Computed values

intermetallic HfMo$_{2}$ (space group Fd$\bar{3}$m) was studied in r2SCAN, where its elastic tensor component C$_{11}$ equals 288 GPa, its elastic tensor component C$_{12}$ equals 164 GPa and its elastic tensor component C$_{44}$ equals 77.7 GPa.
Ba$_{2}$HfTe$_{2}$S$_{2}$ (space group I4/mmm) was studied in r2SCAN+rVV10, where its elastic tensor component C$_{11}$ equals 118 GPa, its elastic tensor component C$_{12}$ equals 40.1 GPa, its elastic tensor component C$_{13}$ equals 18.7 GPa, its elastic tensor component C$_{33}$ equals 86.1 GPa, its elastic tensor component C$_{44}$ equals 16.4 GPa and its elastic tensor component C$_{66}$ equals 41.4 GPa.
calcium lanthanum scandium telluride (CaLa$_{2}$ScTe$_{4}$) (space group P2/m) was studied in r2SCAN+rVV10, where its elastic tensor component C$_{11}$ equals 91.8 GPa, its elastic tensor component C$_{12}$ equals 27.5 GPa, its elastic tensor component C$_{13}$ equals 48.2 GPa, its elastic tensor component C$_{22}$ equals 91.5 GPa, its elastic tensor component C$_{23}$ equals 49.9 GPa and its elastic tensor component C$_{33}$ equals 76.1 GPa.
Within r2SCAN, strontium gallium sulfide (SrGa$_{2}$S$_{4}$) (space group Cccm) is found to have an elastic tensor component C$_{44}$ of 18.0 GPa, an elastic tensor component C$_{55}$ of 21.1 GPa and an elastic tensor component C$_{66}$ of 25.9 GPa.
Within r2SCAN+rVV10, rubidium aluminum sulfide (RbAlS$_{3}$) (space group Cc) is found to have an elastic tensor component C$_{46}$ of -5.5 GPa.
Mg5Al (space group P1) was studied in r2SCAN, where its elastic tensor component C$_{11}$ equals 71.1 GPa, its elastic tensor component C$_{12}$ equals 27.4 GPa, its elastic tensor component C$_{13}$ equals 32.7 GPa, its elastic tensor component C$_{22}$ equals 75.9 GPa, its elastic tensor component C$_{23}$ equals 29.3 GPa and its elastic tensor component C$_{33}$ equals 73.1 GPa.
intermetallic Pd$_{4}$AuSn (space group C2/m) was studied in r2SCAN, where its elastic tensor component C$_{46}$ equals -2.8 GPa.
Cs2EuNb6Br18 (space group R-3) was studied in r2SCAN+rVV10, where its elastic tensor component C$_{15}$ equals -5.2 GPa.
Within r2SCAN, intermetallic Ti$_{2}$Rh$_{2}$Au (space group P4/mbm) is found to have an elastic tensor component C$_{11}$ of 262 GPa, an elastic tensor component C$_{12}$ of 187 GPa, an elastic tensor component C$_{13}$ of 120 GPa, an elastic tensor component C$_{33}$ of 312 GPa, an elastic tensor component C$_{44}$ of 54.5 GPa and an elastic tensor component C$_{66}$ of 70.8 GPa.
intermetallic Mn$_{2}$FePt (space group I$\bar{4}$m2) was studied in r2SCAN, where its elastic tensor component C$_{11}$ equals 208 GPa, its elastic tensor component C$_{12}$ equals 130 GPa, its elastic tensor component C$_{13}$ equals 91.1 GPa, its elastic tensor component C$_{33}$ equals 216 GPa, its elastic tensor component C$_{44}$ equals 102 GPa and its elastic tensor component C$_{66}$ equals 117 GPa.
Within r2SCAN, zirconium silicide (ZrSi) (space group Pnma) is found to have an elastic tensor component C$_{44}$ of 85.3 GPa, an elastic tensor component C$_{55}$ of 96.0 GPa and an elastic tensor component C$_{66}$ of 141 GPa.
(H3O)F (space group Pnma) was studied in r2SCAN+rVV10, where its elastic tensor component C$_{11}$ equals 18.6 GPa, its elastic tensor component C$_{12}$ equals 9.0 GPa, its elastic tensor component C$_{13}$ equals 10.1 GPa, its elastic tensor component C$_{22}$ equals 88.5 GPa, its elastic tensor component C$_{23}$ equals 29.0 GPa and its elastic tensor component C$_{33}$ equals 31.5 GPa.